Computed values

Co1 Cu8 Fe1 (No. 65)
functional: MACE-MPA-0 (machine-learned potential)
volume of the conventional unit cell: 238.8 Å³
number of atoms in the cell: 20
volume per atom: 11.94 Å³

Eu3 In2 P4 (No. 58)
functional: optB88-vdW
volume of the unit cell: 450.0 Å³
number of atoms in the cell: 18

Al3 Rh5 (No. 65)
functional: HSE06
unit-cell volume: 213.9 Å³
number of atoms in the cell: 16
volume per atom: 13.37 Å³

InN (F-43m)
functional: PET-OMAD-S+D3(BJ) (machine-learned potential)
unit cell volume: 121.9 Å³
number of atoms in the cell: 8

Al2 P1 Sb1 (No. 26)
functional: HSE06
cell volume (8 atoms): 196.2 Å³

Al1 C4 Hf1 Ta2 (No. 1)
functional: N12
unit cell volume (16 atoms): 171.0 Å³

Ge2 Si3 (No. 44)
functional: PET-OMat-S (machine-learned potential)
unit cell volume: 432.4 Å³
number of atoms in the cell: 20

Br14 Fe3 K6 (No. 1)
functional: r2SCAN+U+rVV10
cell volume (23 atoms): 736.2 Å³

Mg1 Na3 Tl4 (No. 139)
functional: r2SCAN
unit cell volume: 417.9 Å³
number of formula units Z: 2

δ-AuSn (P63/mmc)
functional: PBE
cell volume: 95.49 Å³
number of atoms in the cell: 4
volume per atom: 23.87 Å³

Co1 Fe1 Ge1 V1 (No. 99)
functional: LDA
cell volume (4 atoms): 45.04 Å³

Ti2ReIr (Fm-3m)
functional: r2SCAN
unit cell volume (16 atoms): 237.0 Å³

Sn7Ge (P-43m)
functional: PBE
cell volume V: 278.4 Å³
number of formula units Z: 1

V6TeSe (P3)
functional: PBEsol
unit-cell volume (24 atoms): 323.8 Å³

SnSi5C6 (Cm)
functional: GFN1-xTB (tight binding)
cell volume: 277.1 Å³
number of atoms in the cell: 24

Nb2 Pt1 S4 Se2 (No. 12)
functional: rVV10
cell volume V (18 atoms): 376.4 Å³